Calculated properties

Formula  Symmetry  Theory  First phonon bandgap edge ratio f_upper/f_lower from r2SCAN (1 when no gap exists)  Vibrational zero-point energy at the r²SCAN level [meV/atom]  r2SCAN vibrational entropy at 298 K [J/(mol K)]
BRe  No. 187  r2SCAN, harmonic  2.20  74.2  35.2